First-principles data

ordered In0.5Al0.5Sb in P-4m2, #115
functional: Boltzmann equation in r2SCAN
coherence fraction κC/(κP + κC) at 300 K from r2SCAN BTE calculations: 0.21 %
ratio of κL in the most conductive direction to that in the least conductive at 300 K (Boltzmann transport, r²SCAN): 1.29
lowest directional κL at 300 K (r2SCAN): 14.2 W/m·K
⟨Γ/ω⟩ (phonon BTE, r2SCAN, 300 K): 0.51 %
κl,avg (300 K, phonon BTE, r2SCAN): 17.05 W/m·K

Y2Rh2CuSi3 in Amm2, #38, (001) surface, Si termination above 2 Rh, Si, Y and Cu
functional: DFT-r2SCAN
work function Φ: 4.78 eV

MAX-phase V2CGe, under an applied pressure of 9 GPa
functional: DFT-r2SCAN
ΔV/V: -4.068 %

Sc3N2S in P-3m1, #164
functional: DFT-r2SCAN
formation enthalpy: -2.13 eV/atom

Hf2Ni4AlSi3 in P-4m2, #115
functional: DFT-r2SCAN
reflectivity (450 nm): 43 %
reflectivity (550 nm): 45 %
reflectivity (633 nm): 43 %
reflectivity (650 nm): 44 %

Cs2CeAsS3Cl2 in Pnma
functional: r2SCAN+rVV10
effective hole mass parallel to b: 29 m₀

LaBS3 in Pna2_1, #33
functional: DFT-HSE06
electronic part of the relative permittivity (εel): 5.61
optical index n: 2.37
birefringence Δn: 0.109
reflectivity below the band gap: 0.165
electronic polarizability volume: 15.4 Å³ per formula unit

Ca3NiC4 in C2/m
functional: DFT-r2SCAN
reflectivity (450 nm): 27 %
reflectivity (550 nm): 27 %
reflectivity (633 nm): 24 %
reflectivity (650 nm): 26 %